DFT results

Within rev-vdW-DF2, LiErS2 in P63mc (remark: 4f moments left out) is found to have a net magnetic moment of 0.00 μB per formula unit.

EuPtCd in No. 62 was studied in DFT-r2SCAN, where its net magnetic moment equals 7.00 μB per formula unit.

FePdB2 in No. 38 was studied in DFT-PBE (remark: another spin order may be lower), where its net magnetic moment equals 1.49 μB per formula unit.

Within DFT-r2SCAN, Cs2TlSrBr5 in Cmc21 is found to have a net magnetic moment of 0.00 μB per formula unit.

Within r2SCAN+rVV10, La3Cu2In3 in No. 12 is found to have a net magnetic moment of 0.00 μB per formula unit.

Within r2SCAN+U, Cu2BeO4 in No. 227 is found to have a net magnetic moment of 4.00 μB per formula unit.

Within DFT-r2SCAN, Ba3Ti2GeO9 in No. 164 is found to have a net magnetic moment of 0.00 μB per formula unit.

Within DFT-r2SCAN, ErCoGa in Pnma (remark: 4f moments left out) is found to have a net magnetic moment of 0.00 μB per formula unit.